Calculations on holes in CaSrTeSe [R3m, no. 160] with HSE06 + spin-orbit coupling yield a thermopower S with 1e+18 carriers/cm³ at 900 K of 581 μV K⁻¹, a thermopower S with 1e+19 carriers/cm³ at 900 K of 386 μV K⁻¹, a thermopower S with 1e+20 carriers/cm³ at 900 K of 209 μV K⁻¹ and a thermopower S with 1e+21 carriers/cm³ at 900 K of 85 μV K⁻¹.